Computed values

| Formula | Symmetry | Case | Theory | Remark | Result | measured |
|---|---|---|---|---|---|---|
| TiIrGe | Ima2 | - | r²SCAN | - | cell volume per atom 15.1 Å^3/atom | - |
| CrRh3O6 | Pc | - | Boltzmann equation in r2SCAN | - | fractional contribution of intermode tunnelling to κph at room temperature from the phonon Boltzmann equation in r2SCAN 0.00 %; average phonon linewidth-to-frequency ratio at room temperature from the Boltzmann transport equation with r2SCAN 0.40 % | - |
| Fd-3m MgCu2(110) on Pm-3m BaSnO3(110), fit 4 | - | - | r2SCAN+rVV10 | this method failed a lab check: work of separation | ideal work of separation (W_sep) 2.03 J/m2 | - |
| bismuth niobate | P2/c | - | vdW-DF2 | doubtful: it includes the strain energy of another functional's geometry | E_form -2.40 eV per atom | - |
| MgAu4Al3 | I4/mmm | - | r²SCAN | - | resistivity–mean free path product along the worst axis 11.7 ×10⁻¹⁶ Ω m² | - |
| CsAsCl6 | C2/c | - | r2SCAN + spin-orbit coupling | - | bandgap (r2SCAN, SOC included) 1.61 eV | - |
| Al4V2O9 | P-3c1 | - | HSE06 | - | theoretical smallest direct gap 2.63 eV | - |
| BaTiP2 | R-3m | - | HSE06 | without LO-TO splitting | ω_max(Γ) 314 cm^-1 | - |
| Na4RaP2 | R-3m | - | r²SCAN | - | softest optical mode frequency at q = 0 (negative if unstable) 57.63 cm^-1 | - |
| K2SrNi(NO2)6 | Fm-3 | - | r2SCAN+U | - | E_form -0.99 eV per atom | - |
| Sr2BiScO6 | P21/c | Sr on the Sc site | r2SCAN with HSE06 band edges | further charges may be stable | trap level Et − Ev (1-/0) 1.04 eV; trap depth Ec − Et (1-/0) 2.67 eV | - |
| Ca2LaBi2OSe5 (0001) | P3m1 | - | the study of a molecule's splitting in DFT (r2SCAN, on a path from the gas that only a learned potential relaxed) | on the O side of (0001) | r2SCAN H2O(g) dissociative chemisorption barrier 0.00 eV | - |
| NaNpSn2Cl8 | P-1 | - | r2SCAN+rVV10 shifted to the HSE06 gap | - | index of refraction at 34° to the a-axis for a wavelength of 589 nm 1.89; index of refraction at 589 nm along a principal axis tilted 42° from b 1.93; refractive index at 589 nm at 35° to the c axis 1.98 | - |
| delafossite palladium cobaltate | - | - | PBE0 | - | elastic stiffness c33 652 GPa; elastic stiffness c44 67.4 GPa; elastic stiffness c66 108 GPa | - |
| Ag2GaBS4 | I-4 | - | G0W0 from r2SCAN (with r2SCAN's spin-orbit coupling added) | - | theoretical G0W0+SOC direct band gap 3.01 eV; lowest direct bandgap relative to the fundamental bandgap (one-shot GW with spin-orbit interaction) 0.14 eV | - |
| FeNiRhIr | Pmm2 | - | r²SCAN | - | elastic shear modulus 117 GPa; Young's modulus E 303 GPa; Poisson's ratio ν 0.29; D_calc 13.3 g/cm^3; bulk modulus under hydrostatic loading 243 GPa; elastic anisotropy (universal index) 1.2 | - |
| Ba2BiMnS5 | Cmc21 | - | r2SCAN+rVV10 | - | electron DOS mass mde 2.4 mₑ; Nc at room temperature 9.1e+19 cm^-3; energy separation to the next conduction band of the same spin 0.20 eV; effective mass (holes) 8.5 mₑ; mdh* 7.7 mₑ; Nv at room temperature 5.4e+20 cm^-3 | - |
| film of tetragonal trinickel phosphide (110) on half-Heusler ZrCoBi(110) | - | - | r2SCAN+rVV10 with HSE06 band edges | this method failed a lab check: a barrier's change between two metals on one substrate | n-type barrier height 0.60 eV; p-type barrier height 0.69 eV | - |
| NaSr3UO6 | R-3c | - | r2SCAN+U shifted to the HSE06 gap | - | refractive index at 589 nm (E ⊥ c) 1.89; refractive index nc at 589 nm 1.88 | - |
| Tl3NiMn2Cl9 | P-3m1 | - | r2SCAN+U | - | electron DOS mass mde 4.4 mₑ; Nc at room temperature 2.3e+20 cm^-3; energy separation to the next conduction band of the same spin 0.23 eV; effective mass (holes) 3.9 mₑ; mdh* 10 mₑ; Nv at room temperature 8.2e+20 cm^-3 | - |
| Nb2NiIr5 | Amm2 | - | r²SCAN | - | elastic stiffness constant C11 603 GPa; elastic stiffness constant C12 179 GPa; elastic stiffness constant C13 198 GPa; elastic stiffness constant C22 568 GPa; elastic stiffness constant C23 194 GPa; elastic stiffness constant C33 545 GPa | - |
| SrYCd4 | I-4m2 | at the lattice parameters of SrYGa4 | r²SCAN | - | density of states within about 0.2 eV of the Fermi energy 0.784 states/eV per atom | - |
| Ru2Sn13 | P-1 | - | r²SCAN | - | mean Bader atomic volume of ruthenium 20.6 Å³; mean Bader atomic volume of tin 26.3 Å³ | - |
| SrScPO | Pmc21 | Cl substitutional on O, 1 in every 8 substituted | LDA | doubtful: it includes the strain energy of another functional's geometry | ΔE_sub 3.63 eV | - |
| PbBi4Te7 | P-3m1 | - | r2SCAN+rVV10 | - | theoretical band gap Eg 0.71 eV | band gap = 0.2 eV |
| europium hydride chloride | P4/nmm | - | r²SCAN | - | H quadrupolar coupling constant CQ (absolute value) 0.0011 MHz; position of the highest-frequency peak in the hydrogen NQR spectrum 0.0008 MHz; zz component of the Cl electric-field-gradient tensor in its principal axis system -1.12 ×10²¹ V/m²; η of the EFG at Cl 0.00; Cl quadrupolar coupling constant CQ (absolute value) 2.21 MHz; position of the highest-frequency peak in the chlorine NQR spectrum 1.11 MHz | - |
| Zn2SiTe4 | I-4 | - | r²SCAN | - | incompressibility 37 GPa | - |
| Cs2NaFeI6 | P-3m1 | - | MN15-L | - | net spin moment 0.50 μ_B/atom | - |
| SrEuTiO4 | I4mm | - | r²SCAN | - | separation of the two highest valence bands in the VBM spin channel 0.00 eV | - |
| ordered YGa0.5Al0.5 | P4/mmm | - | PBEsol | - | ρ × λ (directional average) 21.17 10⁻¹⁶ Ω m²; basal-plane ρλ 21.15 10⁻¹⁶ Ω m²; ρλ product along [001] 21.21 10⁻¹⁶ Ω m²; isotropic Poisson ratio (VRH) 0.285; polycrystalline P-wave velocity 4.796 km s⁻¹; aggregate shear-wave velocity VS 2.629 km s⁻¹ | - |
| alpha-tungsten monoboride | I41/amd | [100] axis strained uniaxially by +4.5% | WC | - | theoretical band gap Eg 0.00 eV | unstrained WB (I41/amd): band gap = 0 eV (a metal, no gap) |
| cadmium sulphide | P63mc | vacant Cd site, 2b site (1/3, 2/3, 0.25) | HSE06 | further charges may be stable | trap level Et − Ev (2+/4+) 0.03 eV; trap depth Ec − Et (2+/4+) 2.15 eV; trap level Et − Ev (0/2+) 0.77 eV; trap depth Ec − Et (0/2+) 1.41 eV; trap level Et − Ev (2-/0) 1.11 eV; trap depth Ec − Et (2-/0) 1.07 eV | - |